Simulation summary

| formula | symmetry | theory | mean interband ε2 from 800 to 2500 nm |
|---|---|---|---|
| Ti2CP | P6_3/mmc | r2SCAN meta-GGA | 16 |
| Ti2CrGe2 | P4/mbm | r2SCAN meta-GGA | 27 |
| La-Ti-Ir-Al compound LaTiIr2Al | I-4m2 | r2SCAN meta-GGA | 36 |
| lanthanum nickel platinum arsenide La2NiPt3As4 | P-4m2 | r2SCAN meta-GGA | 32 |
| barium bismuth arsenide Ba4BiAs2 | I-42d | r2SCAN+rVV10 | 6.3 |
| Cu2GeTe2S | Imm2 | r2SCAN meta-GGA | 13 |
| Y-Sc-Pt compound Y2ScPt9 | P4/mmm | r2SCAN meta-GGA | 18 |
| Zr3PdPt2Al3 | P-62m | r2SCAN meta-GGA | 27 |
| Sr2Ir3Sb4 | Fmmm | r2SCAN meta-GGA | 14 |
| silver selenide Ag5Se | P-62m | r2SCAN meta-GGA | 23 |
| calcium indium bismuth arsenide Ca2InBiAs | P2_1/m | r2SCAN+rVV10 | 19 |
| calcium rhodium gallium germanide Ca3RhGa3Ge2 | P-62m | r2SCAN meta-GGA | 18 |